Ni₂PtUO₈ (nickel platinum uranium oxide) in Cmmm by r2SCAN+U => magnetization 0.34 T, spin polarisation at the Fermi level 100 %
K₃PuO₄(OH)₂·2H₂O in P2₁/c by r2SCAN meta-GGA => magnetization 0.054 T
intermetallic MoNi₈ in I4/mmm by r2SCAN meta-GGA => magnetization 0.21 T, spin polarisation at the Fermi level -53 %
intermetallic Sc₂Ni₉Cu in P4/mmm by r2SCAN meta-GGA => magnetization 0.26 T, spin polarisation at the Fermi level -71 %
intermetallic NiPt₃Zn in C2/m by r2SCAN meta-GGA => magnetization 0.19 T, spin polarisation at the Fermi level -30 %
NaAgUS₃ (sodium silver uranium sulfide) in P2₁/m by r2SCAN meta-GGA => magnetization 0.16 T
ClCrI₂ in C2/m by r2SCAN+U+rVV10 => magnetization 0.28 T
CaCoO₆Te in C2 by r2SCAN+U => magnetization 0.11 T
intermetallic Ru₃Pt₅ in P4/mmm by r2SCAN meta-GGA => magnetization 0.088 T, spin polarisation at the Fermi level -7 %
Cs₃Y₂US₆ (cesium yttrium uranium sulfide) in C2/m by r2SCAN+rVV10 => magnetization 0.099 T, spin polarisation at the Fermi level 87 %
PaBr₃ (protactinium bromide) in P1̄ by r2SCAN+rVV10 => magnetization 0.17 T
intermetallic GdRh₅ in P6/mmm by r2SCAN meta-GGA => magnetization 0.80 T, spin polarisation at the Fermi level 5 %